First-principles data

Crystal; Symmetry; Case; Functional; Remark; Result
Ga2SnBi2; I4/mmm; (112) surface; r2SCAN+rVV10; perhaps lowered by a distortion; γ_surf 0.41 J/m2
Ni₄HoP₂; P4₂/mnm; -; r²SCAN; -; "% change in a per 1% change in cell volume 0.37; relative change in cell parameter c (%) for a relative volume change of 1% 0.26"
alpha-cobalt pyrophosphate; -; neutral O vacancy defect, under oxygen-rich conditions; r2SCAN+U; -; energy of formation 4.38 eV
Li4O; I41/amd; -; r²SCAN; -; "theoretical density 1.26 g/cm³; formation energy ΔE_cp relative to the most competing phases 179 meV per atom; cohesive energy E_c 2.84 eV/atom"
germanium (Ge); -; geometry optimized with r2SCAN; PBEsol-1/2; -; computed bandgap energy 0.30 eV
Al₂GaPd₄Mg; R-3m; -; r²SCAN; -; "d_NN(Pd–Ga) 2.58 Å; d_NN(Pd–Al) 2.63 Å; d_NN(Mg–Pd) 2.69 Å"
BiBa₄SbO; I4mm; -; r2SCAN+rVV10; -; "Bader volume averaged over Ba sites 29.9 Å3; Bader volume averaged over Bi sites 62.4 Å3; Bader volume averaged over Sb sites 57.4 Å3; Bader volume averaged over O sites 17.3 Å3"
Se2S; C2; +1% biaxial strain in the (010) plane; r2SCAN+D3(BJ); doubtful: it relaxed to a cell whose proportions differ from the given one's by over 8%; lowest zone-centre optic mode frequency (negative when imaginary) 108.8 cm-1
Ga₂AgNi₂; P4/mbm; -; r²SCAN; -; "3d-projected electron count per Ni site in the occupied bands 8.9; normalized first moment of the occupied Ni 3d projected density of states about E_F -2.01 eV; 4d-projected electron count per Ag site in the occupied bands 9.8; normalized first moment of the occupied Ag 4d projected density of states about E_F -5.25 eV; 4s-projected electron count per Ga site in the occupied bands 1.2; normalized first moment of the occupied Ga 4s projected density of states about E_F -7.36 eV"
Sr3BiO6; R-3; Fe substituting for Bi, 1 in 4; r²SCAN; doubtful; substitution energy -1.62 eV
1L-h-BN supported on Ga (010); -; -; r2SCAN+rVV10; -; "unrelaxed work of adhesion 0.220 J/m2; interlayer distance 3.798 Å; contact work function 4.820 eV"
VMg₂BiO₆; Cmcm; conduction electrons; r2SCAN+SOC; -; "maximum S²σ/τ at room temperature 10 ×10¹⁰ W/(m K² s); maximum S²σ/τ at 600 K 18 ×10¹⁰ W/(m K² s); maximum S²σ/τ at 900 K 21 ×10¹⁰ W/(m K² s)"
Mn₄V₃Ti; Pmmm; -; MS-B86bl; -; computed bandgap energy 0.00 eV
AgYO; P4/nmm; -; r²SCAN; -; "width of the hyperbolic region 1.06 eV; mean imaginary part of the interband dielectric function from 800 to 2500 nm 32"
KSn4(PO4)3; R3c; at 300 K; r²SCAN; -; volumetric specific heat at constant volume 1.71 MJ/(m³ K)
ZrAs₂Te; Pm; -; r2SCAN+rVV10; -; "V_zz(Zr) 5.15 ×10²¹ V/m²; Zr-site field-gradient asymmetry parameter 0.15; magnitude of the Zr quadrupole coupling constant 21.9 MHz; highest-frequency Zr NQR line 6.55 MHz; V_zz(Te) -6.92 ×10²¹ V/m²; Te-site field-gradient asymmetry parameter 0.31"